First-principles data

Task: estimate the r2SCAN+D4 result for As1 Li1 S1 Te1 [Cm].
Answer: cell volume (Z = 2) 187.8 Å³

Task: estimate the DFT (PBEsol) result for ZnSiSb2 [R3m].
Answer: cell volume V (hexagonal axes) 328.5 Å³ and number of atoms in the cell 12